Simulation summary

paracelsian-type SrGa2Si2O8, strontium vacancy defect (Vac_Sr) by r²SCAN with HSE06 band edges (remark: further charges may be stable) -> transition level above valence band (-1/-2) 2.43 eV, transition level below conduction band (-1/-2) 3.53 eV